Calculated properties

Sr₂NpZrS₆ in P2₁/c, monoclinic by r2SCAN+rVV10 shifted to the HSE06 gap => calculated optical absorption onset relative to Eg 0.15 eV, energy at which direct absorption first reaches 10 per micrometre 3.18 eV, 589 nm absorption coefficient due to k-conserving transitions 0.00 per μm, theoretical maximum power conversion efficiency of a 0.5 μm thick solar cell from direct absorption 9.7 %
K₂NaPbF₆ in P2₁/c, monoclinic by r2SCAN shifted to the HSE06 gap => calculated optical absorption onset relative to Eg 0.24 eV, energy at which direct absorption first reaches 10 per micrometre 1.55 eV, 589 nm absorption coefficient due to k-conserving transitions 0.00 per μm, theoretical maximum power conversion efficiency of a 0.5 μm thick solar cell from direct absorption 5.1 %
Tl₃USb₃S₈ in R3̄m, rhombohedral by r2SCAN+rVV10 shifted to the HSE06 gap => calculated optical absorption onset relative to Eg 0.48 eV, energy at which direct absorption first reaches 10 per micrometre 2.01 eV, 589 nm absorption coefficient due to k-conserving transitions 12 per μm, theoretical maximum power conversion efficiency of a 0.5 μm thick solar cell from direct absorption 18.5 %
LiAc₄PtO₈ in Cmmm, orthorhombic by r2SCAN shifted to the HSE06 gap => calculated optical absorption onset relative to Eg 0.08 eV, energy at which direct absorption first reaches 10 per micrometre 1.92 eV, 589 nm absorption coefficient due to k-conserving transitions 4.8 per μm, theoretical maximum power conversion efficiency of a 0.5 μm thick solar cell from direct absorption 26.4 %
ordered Ta₀.₂₅Nb₀.₇₅Se₂ in Pm, monoclinic by r2SCAN+rVV10 shifted to the HSE06 gap => calculated optical absorption onset relative to Eg 0.09 eV, energy at which direct absorption first reaches 10 per micrometre 0.76 eV, 589 nm absorption coefficient due to k-conserving transitions 11 per μm, theoretical maximum power conversion efficiency of a 0.5 μm thick solar cell from direct absorption 18.9 %
Rb₂Pt₃Te₄ in Fmmm, orthorhombic by r2SCAN+rVV10 shifted to the HSE06 gap => calculated optical absorption onset relative to Eg 0.24 eV, energy at which direct absorption first reaches 10 per micrometre 2.14 eV, 589 nm absorption coefficient due to k-conserving transitions 6.8 per μm, theoretical maximum power conversion efficiency of a 0.5 μm thick solar cell from direct absorption 23.8 %
Nd3CoGaS7 in P63 by r2SCAN shifted to the HSE06 gap (remark: 4f levels left out) => calculated optical absorption onset relative to Eg 0.18 eV, energy at which direct absorption first reaches 10 per micrometre 3.45 eV, 589 nm absorption coefficient due to k-conserving transitions 0.63 per μm, theoretical maximum power conversion efficiency of a 0.5 μm thick solar cell from direct absorption 17.1 %
LiCuUS₃ in Cmcm, orthorhombic by r2SCAN shifted to the HSE06 gap => calculated optical absorption onset relative to Eg 0.36 eV, energy at which direct absorption first reaches 10 per micrometre 2.62 eV, 589 nm absorption coefficient due to k-conserving transitions 0.00 per μm, theoretical maximum power conversion efficiency of a 0.5 μm thick solar cell from direct absorption 11.4 %